First-principles data

## bixbyite In2O3 in Ia-3, Mg on In's site next to interstitial F
PBE0 results
remark: Mg_In–F_i(0) can rearrange into a lower defect; Mg_In–F_i can rearrange into a lower defect
E(0/−1) - E_VBM: 1.07 eV